orthorhombic Nb₅Pd [Cmmm, #65] (under biaxial strain of +2% in the (010) plane, other dimensions fixed) was studied in PBEsol, where its electronic density of states near the Fermi level (within about 0.2 eV) equals 0.893 states/eV per atom, its E_strained − E_unstrained equals 17.06 meV/atom and its direction-averaged in-plane stress σip (positive for tension) equals 7.689 GPa.

monoclinic Y₃Ag₂Si₄ [C2/m, #12] was studied in r2SCAN, where its electric field gradient (EFG) Vzz at silver nuclei equals 12.1 ×10²¹ V/m² and its Ag quadrupolar asymmetry parameter ηQ equals 0.04.

Within LDA, Sn3SiGe4 [Pmm2] (at 6 GPa) is found to have an electronic density of states near the Fermi level (within about 0.2 eV) of 0.068 states/eV per atom.

Within MS-B86bl, trigonal HfVS₄ [P3̄m1, #164] is found to have an electronic density of states near the Fermi level (within about 0.2 eV) of 0.319 states/eV per atom, a spin polarization near the Fermi level of 93.25 % and a largest single-site spin moment (m_max) of 1.312 μB.

Within PET-OMAD-S (machine-learned potential), δ′-Ti₂N [I4₁/amd, #141] (under biaxial strain of -3% in the (100) plane, other dimensions fixed) is found to have a lowest Γ-point phonon frequency excluding acoustic modes (imaginary reported as negative) of 231.9 cm-1.

Within r²SCAN+rVV10 with HSE06 band edges, the Li_Cd defect in tetragonal ordered Mg₀.₄Cd₀.₆Se [I4̄m2, #119] (4e site (0, 0, 0.2)) (remark: further charges may be stable) is found to have a ZPL (e⁻ capture at q = 0) of 1.83 eV, a relaxation energy for electron capture in charge state 0 of 0.49 eV, a ⟨ħω⟩ (e⁻ capture, initial q = 0) of 21 meV, a HR factor S, lower limit (e⁻ capture, charge state 0) of 22.7, a classical electron capture barrier for charge state 0 of 0.93 eV and a peak emission energy Eem for electron capture at charge 0 (if radiative) of 1.34 eV.

Within HSE06, trigonal Sr₃As₂ [P3̄m1, #164] (remark: doubtful: it relaxed to a cell whose proportions differ from the given one's by over 8%) is found to have a highest Γ-point phonon frequency of the simulation cell of 169.8 cm-1.

Within r2SCAN, tetragonal V₅Mo₄Ru [P4/mmm, #123] is found to have a real part of the dielectric function at 633 nm of -1.5 and an optical dielectric constant (imaginary part, 633 nm) of 30.

BaGa2Se4 [Cccm] (at 300 K) was studied in r²SCAN+rVV10, where its κph ∥ a equals 4.1 W/m·K, its phonon thermal conductivity along b equals 1.9 W/m·K and its κL,c equals 1.6 W/m·K.

orthorhombic CaLaPd₁₀ [Pmmm, #47] was studied in r2SCAN, where its elastic tensor component C11 equals 230 GPa, its elastic tensor component C12 equals 98.1 GPa, its elastic tensor component C13 equals 98.2 GPa, its elastic tensor component C22 equals 190 GPa, its elastic tensor component C23 equals 101 GPa and its elastic tensor component C33 equals 192 GPa.

Within PBEsol+DMFT, orthorhombic ordered Ba₀.₅Sr₀.₅NiZnGe₂ [C222, #21] (external pressure of 8 GPa) is found to have a long-time d-shell moment in the paramagnet (maximum over sites) of 0.072 μB, a largest instantaneous d-electron local moment of 0.958 μB and a quasiparticle mass enhancement of 1.172.

Sr4Sn4O11 [P1] was studied in r2SCAN, where its me* (DOS) equals 1.2 m₀, its 300 K effective density of conduction-band states NC equals 3.2e+19 cm⁻³, its gap to the next-higher conduction band equals 1.84 eV, its mh* equals 0.98 m₀, its effective hole mass for density of states calculations equals 1.5 m₀ and its effective density of states for holes at T = 300 K equals 4.4e+19 cm⁻³.